First-principles data

We ran r2SCAN on the NdP5 (110) surface (#11) (outermost layer NdP, subsurface P, from the bulk band edges) (remark: 4f levels left out) and found that its surface electron affinity is 4.27 eV.

We ran vdW-DF2 on the (10-11) surface of Na3Bi (P-3c1) (10.3 Å film) and found that its surface electron affinity is 3.55 eV.